Computed values

Formula; Symmetry; Method; Energy above the ground-state hull [meV atom⁻¹]; Cohesive energy E_c [eV/atom]; DOS at the Fermi level [per eV per atom]; γ_band [mJ/(mol K²)]; ρ_calc [g/cm^3]
CoPd5Cu6; Immm, orthorhombic; DFT (r2SCAN); 39; 4.12; 0.28; 8.0; 10.35
ScCoGa3; Pm-3m; DFT (r2SCAN); 19; 3.93; 0.37; 4.40; 6.91